Calculated properties

AlGaTe2 [P4/nmm], 2 + 2 superlattice / DFT (r2SCAN) / density 5.819 g/cm³ / mean distance to the nearest neighbour 2.882 Å / lattice constant a 4.140 Å / lattice constant c 11.72 Å / mean distance from Ga to its 6 nearest neighbours 2.946 Å / mean distance from Al to its 6 nearest neighbours 2.912 Å
chalcopyrite CuTlSe₂ / DFT (r2SCAN) / band centre from the Fermi level (filled shells, Se 4p) -3.46 eV